Computed values

1. calcium metaborate (CaB$_{2}$O$_{4}$) [P6$_{3}$, hexagonal]: a learned potential, harmonic, at constant volume, on a structure that the potential relaxed and DFT didn't harmonic heat capacity at 298 K by a learned potential 95.2 J/(mol K) [observed: CaB2O4 (Pbcn): heat capacity 103.98 J/(mol K) (single crystal, 298 K)]
2. iron(III) fluoride (FeF$_{3}$) [P6$_{3}$22, hexagonal]: PET-OMat, harmonic, at constant volume, on a structure that the potential relaxed and DFT didn't harmonic heat capacity at 298 K by a learned potential 83.6 J/(mol K) [observed: FeF3 (D0_12, R-3c): heat capacity 91 J/(mol K) (298 K)]